At the r2SCAN level, Ca5In3 (P-62m) shows a reflectivity at 450 nm of 44 %, a reflectivity at 550 nm of 49 %, a reflectivity at 633 nm of 60 % and a reflectivity at 650 nm of 60 %.